First-principles data

Within r²SCAN, CdAg2GeO4 (I-4) is found to have a main component V_zz of the EFG tensor at Cd of 20.4 ×10²¹ V/m², a Cd quadrupolar asymmetry parameter η_Q of 0.00, a main component V_zz of the EFG tensor at Ge of -0.82 ×10²¹ V/m², a Ge quadrupolar asymmetry parameter η_Q of 0.00, a magnitude of the Ge quadrupole coupling constant of 3.89 MHz and a highest-frequency Ge NQR line of 0.648 MHz.